Computed values

r2SCAN+U gives Tc2NiMgO6 (R3) an energy above competing phases of 22 meV/atom.

GFN1-xTB (tight binding) predicts that Sn6SiGe (P-4m2) (2 + 2 superlattice) has a volume of 31 Å³ per atom.

rev-vdW-DF2 gives 1T-TiSe2 (P-3m1) a density of states within about 0.2 eV of the Fermi level of 0.335 states/eV per atom and a mean Fermi velocity of 3.756 10⁵ m/s.

r2SCAN gives Heusler ScNi2Sn (Fm-3m) a density of 7.80 g/cm³, a cohesive energy of 4.68 eV/atom and a states at Fermi level of 0.57 per eV per atom.